Calculated properties

1. Be$_{4}$TeO$_{7}$ (110) in F$\bar{4}$3m, #216: the study of adsorption in HSE06 (starting from r²SCAN's structures) adsorption energy of H2O by HSE06 -1.37 eV